compound  space group  system  functional  remark  result  experiment
Mg$_{2}$Rb$_{2}$S$_{3}$  No. 12  -  DFT-r2SCAN  -  mass density 2.70 g/cm3; energy relative to competing phases 13 meV atom⁻¹; cohesive energy (E$_{coh}$) 3.52 eV/atom  -
Ti$_{4}$ZrSr$_{5}$O$_{15}$  No. 166  -  DFT-r2SCAN  -  mass density 5.16 g/cm3; energy relative to competing phases 15 meV atom⁻¹; cohesive energy (E$_{coh}$) 6.50 eV/atom  -
Al$_{4}$Co$_{5}$Si  No. 123  -  DFT-r2SCAN  -  mass density 6.44 g/cm3; energy relative to competing phases 15 meV atom⁻¹; cohesive energy (E$_{coh}$) 4.78 eV/atom; density of states at the Fermi level 0.31 per eV per atom  -
amorphous Fe67B20W8Zr5  -  -  DFT-r2SCAN  a learned potential made the glass  ρ 8.556 g/cm3; ΔE$_{form}$ 0.056 eV/atom  -
Bi  No. 88  -  r²SCAN+rVV10  -  mass density 9.37 g/cm3; energy relative to competing phases 94 meV atom⁻¹; cohesive energy (E$_{coh}$) 2.43 eV/atom; density of states at the Fermi level 0.22 per eV per atom  Bi (R-3m): cohesive energy = 207.1 kJ/mol (sublimation enthalpy at 298 K); Bi (rhombohedral, R-3m): density = 9.8 g/cm³ (298 K)
kagome Sn$_{2}$Fe$_{3}$  -  -  DFT-r2SCAN  -  mass density 8.21 g/cm3  -
ZnCdGe$_{2}$As$_{4}$  No. 82  -  r²SCAN+rVV10  -  mass density 5.48 g/cm3; energy relative to competing phases 10 meV atom⁻¹; cohesive energy (E$_{coh}$) 3.09 eV/atom  -
CuPd$_{3}$Ni$_{2}$  No. 99  -  DFT-r2SCAN  -  mass density 10.66 g/cm3; energy relative to competing phases 23 meV atom⁻¹; cohesive energy (E$_{coh}$) 4.28 eV/atom; density of states at the Fermi level 0.61 per eV per atom  -
Mg4Sn3  Immm  -  DFT-r2SCAN  -  mass density 4.619 g/cm3; nearest-neighbor distance averaged over all atoms 3.125 angstrom  -
AlCu$_{4}$P$_{2}$  No. 25  -  r²SCAN+rVV10  -  mass density 6.17 g/cm3; energy relative to competing phases 296 meV atom⁻¹; cohesive energy (E$_{coh}$) 3.87 eV/atom; density of states at the Fermi level 0.34 per eV per atom  -
MnNdO$_{3}$  No. 62  -  DFT-r2SCAN  -  mass density 6.97 g/cm3; energy relative to competing phases -55 meV atom⁻¹; density of states at the Fermi level 0.10 per eV per atom  -
a-Si$_{0.58}$La$_{0.25}$Al$_{0.17}$O$_{0.8}$N$_{0.66}$  -  -  r²SCAN+rVV10  a learned potential made the glass  ρ 4.00 g/cm3  -
InZn$_{2}$AsTe$_{2}$  No. 156  -  DFT-r2SCAN  -  mass density 5.57 g/cm3; energy relative to competing phases 9 meV atom⁻¹; cohesive energy (E$_{coh}$) 2.62 eV/atom  -
Ta$_{2}$SiO$_{7}$  No. 66  -  r²SCAN+rVV10  -  mass density 5.83 g/cm3; energy relative to competing phases 95 meV atom⁻¹; cohesive energy (E$_{coh}$) 7.16 eV/atom  -
Ti$_{4}$C$_{2}$ON  No. 166  -  DFT-r2SCAN  -  mass density 5.15 g/cm3; energy relative to competing phases 23 meV atom⁻¹; cohesive energy (E$_{coh}$) 6.91 eV/atom; density of states at the Fermi level 0.41 per eV per atom  -
amorphous Ge35S65  -  -  r²SCAN+rVV10  a learned potential made the glass  ρ 2.77 g/cm3  -
non-crystalline Hf–Si–O–N (28 at.% Hf, 8.4 at.% Si, 45.2 at.% O and 18.4 at.% N)  -  -  r²SCAN+rVV10  a learned potential made the glass  ρ 8.34 g/cm3  -
CoP  P21/c  -  DFT-r2SCAN  -  mass density 6.35 g/cm3; cohesive energy (E$_{coh}$) 4.50 eV/atom; density of states at the Fermi level 0.335 per eV per atom  CoP (MnP type, Pnma): density = 6.24 g/cm³
LaPr3PdCu3  Pmm2  -  DFT-r2SCAN  -  mass density 7.24 g/cm3; energy relative to competing phases 18 meV atom⁻¹; density of states at the Fermi level 0.80 per eV per atom  -
ZrCu$_{2}$O$_{5}$  No. 11  -  DFT-r2SCAN  -  mass density 5.57 g/cm3; energy relative to competing phases 69 meV atom⁻¹; cohesive energy (E$_{coh}$) 5.19 eV/atom  -
FeReV$_{3}$Sb  No. 38  -  DFT-r2SCAN  -  mass density 9.09 g/cm3; energy relative to competing phases 113 meV atom⁻¹; cohesive energy (E$_{coh}$) 4.98 eV/atom; density of states at the Fermi level 0.61 per eV per atom  -
Sc3HgN  Pm-3m  -  r²SCAN+rVV10  -  mass density 6.76 g/cm3; energy relative to competing phases -108 meV atom⁻¹; cohesive energy (E$_{coh}$) 4.92 eV/atom; density of states at the Fermi level 0.16 per eV per atom  -
MnNi$_{3}$Lu$_{2}$Ge$_{4}$  No. 115  -  DFT-PBEsol  -  mass density 9.508 g/cm3; nearest-neighbor distance averaged over all atoms 2.467 angstrom; lattice parameter along the a axis 3.902 angstrom; unit-cell parameter c 9.996 angstrom; mean bond length between the Lu site and its 16 nearest neighbours 3.080 angstrom  -
ZnSc$_{2}$Ge$_{3}$  No. 38  spin-paired calculation  DFT-r2SCAN  -  mass density 5.72 g/cm3; cohesive energy (E$_{coh}$) 4.03 eV/atom; density of states at the Fermi level 0.54 per eV per atom  -